Calculations on Zn2HfO4 [P4122] with HSE06 yield an electronic part of the relative permittivity (ε_el) of 3.85, a lowest optical phonon frequency at Γ of 60 cm⁻¹ and an ω_max(Γ) with LO–TO splitting of 692 cm⁻¹. Calculations on triclinic C₁₆H₈Cl₂N₆NiO₄ [P1̄, No. 2] with r²SCAN+rVV10 and HSE06 yield an electronic part of the relative permittivity (ε_el) of 3.38, an ionic contribution to the dielectric constant of 0.93, an index of refraction of 1.84, an optical anisotropy Δn of 0.488, a reflectance R (hν < E_g) of 0.087 and an electronic part of the polarisability (α_el) of 39.3 Å³ per formula unit. Calculations on tetragonal AgSiBO₄ [I4̄, No. 82] with r²SCAN yield an electronic part of the relative permittivity (ε_el) of 3.02, an ionic contribution to the dielectric constant of 3.54, an index of refraction of 1.74, an optical anisotropy Δn of 0.016, a reflectance R (hν < E_g) of 0.073 and an electronic part of the polarisability (α_el) of 7.54 Å³ per formula unit. With HSE06, we obtain for monoclinic Y₂ZnMnO₆ [P2₁/c, No. 14] an electronic part of the relative permittivity (ε_el) of 4.95, an index of refraction of 2.23, an optical anisotropy Δn of 0.052, a reflectance R (hν < E_g) of 0.144 and an electronic part of the polarisability (α_el) of 14.9 Å³ per formula unit. Calculations on tetragonal RbInS₂ [I4/mcm, No. 140] with r²SCAN and r²SCAN+rVV10 yield an electronic part of the relative permittivity (ε_el) of 4.46, an ionic contribution to the dielectric constant of 3.12, an index of refraction of 2.11, an optical anisotropy Δn of 0.280, a reflectance R (hν < E_g) of 0.128 and an electronic part of the polarisability (α_el) of 13.7 Å³ per formula unit. Calculations on SrLaON [P4/mmm] with HSE06 yield an electronic part of the relative permittivity (ε_el) of 5.67, an index of refraction of 2.38, an optical anisotropy Δn of 0.246, a reflectance R (hν < E_g) of 0.167 and an electronic part of the polarisability (α_el) of 10.4 Å³ per formula unit. Calculations on cubic Sr₂FeOsO₆ [Fm3̄m, No. 225] with r²SCAN+U and HSE06 (remark: has imaginary modes) yield an electronic part of the relative permittivity (ε_el) of 5.88, an index of refraction of 2.43, an optical anisotropy Δn of 0.000, a reflectance R (hν < E_g) of 0.173, an electronic part of the polarisability (α_el) of 18.1 Å³ per formula unit and an ω_LO,max of 780 cm⁻¹. With r²SCANh, we obtain for triclinic MgGa(CN₂)₂(OH) [P1, No. 1] an electronic part of the relative permittivity (ε_el) of 2.95, a lowest optical phonon frequency at Γ of 54 cm⁻¹ and an ω_max(Γ) with LO–TO splitting of 3853 cm⁻¹. Calculations on AlVO3 [P-1] with HSE06 yield an electronic part of the relative permittivity (ε_el) of 4.21, an index of refraction of 2.05, an optical anisotropy Δn of 0.130, a reflectance R (hν < E_g) of 0.119 and an electronic part of the polarisability (α_el) of 5.76 Å³ per formula unit. With HSE06, we obtain for triclinic SrMgCr(PO₄)₂ [P1̄, No. 2] an electronic part of the relative permittivity (ε_el) of 2.85, an index of refraction of 1.69, an optical anisotropy Δn of 0.033, a reflectance R (hν < E_g) of 0.065 and an electronic part of the polarisability (α_el) of 14.0 Å³ per formula unit. Calculations on K3LuV2O8 [P-3m1] with r²SCAN yield an electronic part of the relative permittivity (ε_el) of 3.23, an ionic contribution to the dielectric constant of 10.4, an index of refraction of 1.80, an optical anisotropy Δn of 0.017, a reflectance R (hν < E_g) of 0.081 and an electronic part of the polarisability (α_el) of 22.7 Å³ per formula unit. With r²SCAN, we obtain for SrHfSi2O7 [C2] an electronic part of the relative permittivity (ε_el) of 3.12, an ionic contribution to the dielectric constant of 7.96, an index of refraction of 1.77, an optical anisotropy Δn of 0.048, a reflectance R (hν < E_g) of 0.077 and an electronic part of the polarisability (α_el) of 13.9 Å³ per formula unit. Calculations on monoclinic Ca₅P₈ [C2/m, No. 12] with HSE06 yield an electronic part of the relative permittivity (ε_el) of 7.83, an index of refraction of 2.80, an optical anisotropy Δn of 0.052, a reflectance R (hν < E_g) of 0.224 and an electronic part of the polarisability (α_el) of 48.5 Å³ per formula unit. With r²SCAN+U and HSE06, we obtain for monoclinic KMn₂O(HPO₄)(PO₄) [P2₁/m, No. 11] an electronic part of the relative permittivity (ε_el) of 3.13, an ionic contribution to the dielectric constant of 4.49, an index of refraction of 1.77, an optical anisotropy Δn of 0.040, a reflectance R (hν < E_g) of 0.077 and an electronic part of the polarisability (α_el) of 18.1 Å³ per formula unit. With r²SCAN, we obtain for CaGeTe2 [R-3m] an electronic part of the relative permittivity (ε_el) of 12.05. Calculations on monoclinic Sr₂DyRuO₆ [P2₁/c, No. 14] with r²SCAN and HSE06 yield an electronic part of the relative permittivity (ε_el) of 4.82, an ionic contribution to the dielectric constant of 17.1, an index of refraction of 2.19, an optical anisotropy Δn of 0.017, a reflectance R (hν < E_g) of 0.140 and an electronic part of the polarisability (α_el) of 18.3 Å³ per formula unit. With r²SCAN, we obtain for triclinic calcium pyrovanadate [P1̄, No. 2] an electronic part of the relative permittivity (ε_el) of 3.78, a lowest optical phonon frequency at Γ of 63 cm⁻¹, an ω_max(Γ) with LO–TO splitting of 992 cm⁻¹ and an average frequency of the IR-active modes of 161 cm⁻¹. With r²SCAN+U and HSE06, we obtain for orthorhombic K₅V₃F₁₄ [Cccm, No. 66] an electronic part of the relative permittivity (ε_el) of 2.09, an ionic contribution to the dielectric constant of 5.48, an index of refraction of 1.45, an optical anisotropy Δn of 0.006, a reflectance R (hν < E_g) of 0.033 and an electronic part of the polarisability (α_el) of 21.4 Å³ per formula unit. Calculations on CdZnTe2 [Cm] with r²SCAN and r²SCAN+rVV10 yield an electronic part of the relative permittivity (ε_el) of 7.52, an ionic contribution to the dielectric constant of 2.71, an index of refraction of 2.74, an optical anisotropy Δn of 0.030, a reflectance R (hν < E_g) of 0.217 and an electronic part of the polarisability (α_el) of 20.4 Å³ per formula unit. With r²SCAN and r²SCAN+rVV10, we obtain for WO2F2 [Cmcm] an electronic part of the relative permittivity (ε_el) of 3.68, an ionic contribution to the dielectric constant of 4.94, an index of refraction of 1.92, an optical anisotropy Δn of 0.399, a reflectance R (hν < E_g) of 0.099 and an electronic part of the polarisability (α_el) of 7.01 Å³ per formula unit. With HSE06, we obtain for double perovskite La₂CoIrO₆ an electronic part of the relative permittivity (ε_el) of 5.61, an index of refraction of 2.37, an optical anisotropy Δn of 0.146, a reflectance R (hν < E_g) of 0.165 and an electronic part of the polarisability (α_el) of 18.2 Å³ per formula unit. Calculations on Ba(OH)2·H2O [Pmc21] with r²SCAN and r²SCAN+rVV10 yield an electronic part of the relative permittivity (ε_el) of 2.73, an ionic contribution to the dielectric constant of 5.20, an index of refraction of 1.65, an optical anisotropy Δn of 0.064, a reflectance R (hν < E_g) of 0.061 and an electronic part of the polarisability (α_el) of 7.24 Å³ per formula unit. Calculations on monoclinic BiCdS₂Br [C2/m, No. 12] with r²SCAN yield an electronic part of the relative permittivity (ε_el) of 7.38, an ionic contribution to the dielectric constant of 24.1, an index of refraction of 2.72, an optical anisotropy Δn of 0.426, a reflectance R (hν < E_g) of 0.213 and an electronic part of the polarisability (α_el) of 20.6 Å³ per formula unit. With HSE06, we obtain for triclinic copper selenite [P1̄, No. 2] an electronic part of the relative permittivity (ε_el) of 3.56, an index of refraction of 1.89, an optical anisotropy Δn of 0.179, a reflectance R (hν < E_g) of 0.094 and an electronic part of the polarisability (α_el) of 7.44 Å³ per formula unit. With HSE06, we obtain for cubic CaPd₃Ti₄O₁₂ [Im3̄, No. 204] an electronic part of the relative permittivity (ε_el) of 6.69, an index of refraction of 2.59, an optical anisotropy Δn of 0.000, a reflectance R (hν < E_g) of 0.196 and an electronic part of the polarisability (α_el) of 32.9 Å³ per formula unit. Calculations on La2Ti2O7 [C2/m] with HSE06 yield an electronic part of the relative permittivity (ε_el) of 3.62, an index of refraction of 1.90, an optical anisotropy Δn of 0.043, a reflectance R (hν < E_g) of 0.097 and an electronic part of the polarisability (α_el) of 20.2 Å³ per formula unit. Calculations on rhombohedral Zn₃In₂Te₆ [R3, No. 146] with HSE06 yield an electronic part of the relative permittivity (ε_el) of 7.93, an index of refraction of 2.82, an optical anisotropy Δn of 0.006, a reflectance R (hν < E_g) of 0.227 and an electronic part of the polarisability (α_el) of 57.8 Å³ per formula unit. Calculations on monoclinic dysprosium tungstate [C2/c, No. 15] with HSE06 yield an electronic part of the relative permittivity (ε_el) of 3.71, an index of refraction of 1.93, an optical anisotropy Δn of 0.040, a reflectance R (hν < E_g) of 0.100 and an electronic part of the polarisability (α_el) of 25.8 Å³ per formula unit. Calculations on CsBr2F [P4/mmm] with HSE06 yield an electronic part of the relative permittivity (ε_el) of 3.13, an index of refraction of 1.77, an optical anisotropy Δn of 0.673, a reflectance R (hν < E_g) of 0.077 and an electronic part of the polarisability (α_el) of 12.8 Å³ per formula unit. With r²SCAN, we obtain for rhombohedral Na₃AuS₂ [R3̄c, No. 167] an electronic part of the relative permittivity (ε_el) of 4.00, an ionic contribution to the dielectric constant of 3.26, an index of refraction of 2.00, an optical anisotropy Δn of 0.392, a reflectance R (hν < E_g) of 0.111 and an electronic part of the polarisability (α_el) of 16.6 Å³ per formula unit. Calculations on orthorhombic Al₃O₃N [Pnma, No. 62] with HSE06 yield an electronic part of the relative permittivity (ε_el) of 3.35, an index of refraction of 1.83, an optical anisotropy Δn of 0.009, a reflectance R (hν < E_g) of 0.086 and an electronic part of the polarisability (α_el) of 6.66 Å³ per formula unit. Calculations on triclinic ZnNi₂AsO₆ [P1, No. 1] with HSE06 yield an electronic part of the relative permittivity (ε_el) of 5.31, an index of refraction of 2.30, an optical anisotropy Δn of 0.324, a reflectance R (hν < E_g) of 0.156 and an electronic part of the polarisability (α_el) of 13.6 Å³ per formula unit.